DFT (PBEsol) gives tetragonal BeZn$_2$HgTe$_4$ (P$\bar{4}$2m, #111) a cell volume of 222.6 Å³ and a number of atoms in the cell of 8. DFT (PBE) predicts that Sr2CuO2Te (P4/mmm) has a unit cell volume of 120.5 Å³ and a number of formula units Z of 1. DFT (PBEsol) gives tetragonal LaRhGe (I4$_1$md, #109) a unit cell volume of 263.6 Å³ and a number of atoms in the cell of 12. DFT (PBEsol) gives AgTa3O8 (Pmmn) a volume of the unit cell of 334.3 Å³, a number of atoms in the cell of 24 and a volume per atom of 13.93 Å³. hybrid DFT (HSE06) gives La$_2$Sn$_2$O$_7$ pyrochlore a unit cell volume of 1225 Å³, a number of formula units Z of 8 and a volume per atom of 13.92 Å³. DFT (PBEsol) gives rhombohedral Sb$_5$Sn (R32, #155) a cell volume V (hexagonal axes, 18 atoms) of 477.2 Å³ and a volume per atom of 26.51 Å³. DFT (r2SCAN) predicts that tetragonal Mg$_6$CdZnO$_8$ (P4/mmm, #123) has a unit-cell volume of 160.0 Å³ and a number of formula units Z of 1. DFT (PBEsol) gives monoclinic ZnCd$_3$SSe$_2$Te (Cm, #8) a unit cell volume of 431.8 Å³ and a number of formula units Z of 2.